First-principles data

Formula	Space group	Case	Functional	Result
Ag2CoCl6	P21/c	-	r²SCAN+U	energy above hull (E$_{hull}$) 25 meV per atom; mass per unit volume 3.80 g cm⁻³
Cu$_{4}$La$_{3}$P$_{4}$O$_{2}$	I4/mmm	(001) facet, 2 Cu termination above P	DFT-r2SCAN	work function Φ 4.22 eV